Computed values

DFT-r2SCAN predicts that Y5Pt2Bi in I4/mcm has a cell volume per atom of 26.2 A^3/atom.
PET-OMAD-S (machine-learned potential) gives NaGaGeSe4 in I-4 a cell volume per atom of 27.5 A^3/atom.
DFT-PBEsol predicts that Zr3C2N in I4/mmm, tetragonal has a cell volume per atom of 12.4 A^3/atom.
DFT-PBEsol gives wurtzite-derived Zn2PN3 a cell volume per atom of 10.4 A^3/atom.
DFT-PBEsol predicts that WBC in P2/m, monoclinic (superlattice, 1/1 stacking) has a cell volume per atom of 8.8 A^3/atom.
DFT-r2SCAN predicts that Cd2Ge2PBi2As in P1, triclinic (P1 site ordering, fraction of unlike pairs = 67%) has a cell volume per atom of 28.8 A^3/atom.
PET-OMat-S (machine-learned potential) predicts that Ru3Pt5Al8 in Pm-3m, cubic has a cell volume per atom of 14.1 A^3/atom.
DFT-r2SCAN predicts that Pt2Au3 in R-3m has a cell volume per atom of 16.5 A^3/atom.
r2SCAN+SOC gives Ir2PtZn4 in Cmmm, orthorhombic a cell volume per atom of 15.0 A^3/atom.
DFT-PBEsol gives InAl2As3 in Imm2, orthorhombic ((001) biaxial strain, ε = -1.2%) a cell volume per atom of 24.2 A^3/atom.
DFT-HSE06 predicts that ThNBr in P4/nmm, tetragonal ((001) biaxial strain, ε = -1%) (remark: doubtful: it relaxed to a cell whose proportions differ from the given one's by over 8%) has a cell volume per atom of 24.2 A^3/atom.
PET-OMAD-S (machine-learned potential) gives SrPt3C in P4mm, tetragonal a cell volume per atom of 15.8 A^3/atom.